Calculated properties

According to DFT-PBEsol, InKSiGeO6 in C2 has a unit cell volume (40 atoms) of 515.7 Å³.